First-principles data

- Au2Al3 (P-3m1): hybrid DFT (HSE06) cell volume V (Z = 1) 88.17 Å³, volume per atom 17.63 Å³
- LiMoF4 (P2/c): hybrid DFT (HSE06) unit-cell volume 141.4 Å³, number of atoms in the cell 12
- Ba3MnGe2O8 (P-3m1): r2SCAN+U volume of the conventional unit cell (Z = 1) 215.2 Å³
- Mo5Cr (C2/m): MACE-MPA-0 (machine-learned potential) unit cell volume 181.2 Å³, number of formula units Z 2